Q: What does DFT-r2SCAN give for K3Nb8O21 in P63/mcm?
A: The mean Bader basin volume (K) is 19.3 Å³, the mean Bader basin volume (Nb) is 9.2 Å³ and the mean Bader basin volume (O) is 14.6 Å³.

Q: What does DFT-r2SCAN give for CaMgRhGe₂ in I4̄m2?
A: The mean Bader basin volume (Ca) is 13.9 Å³, the mean Bader basin volume (Mg) is 5.7 Å³, the mean Bader basin volume (Rh) is 24.6 Å³ and the mean Bader basin volume (Ge) is 25.4 Å³.

Task: estimate the DFT-r2SCAN result for Mn₂PdS₄ in Fd3̄m.
Answer: mean Bader basin volume (Mn) 9.6 Å³, mean Bader basin volume (Pd) 19.7 Å³ and mean Bader basin volume (S) 21.3 Å³

Task: estimate the DFT-r2SCAN result for Ce₂PuSb₂N₂ in C2/m.
Answer: mean Bader basin volume (Ce) 19.8 Å³, mean Bader basin volume (Pu) 20.3 Å³, mean Bader basin volume (Sb) 36.6 Å³ and mean Bader basin volume (N) 14.1 Å³